Computed values

## Ca6NiSb2 (P-62m)
PBEsol+DMFT results
electronic specific heat coefficient: 13.824 mJ/(mol K²)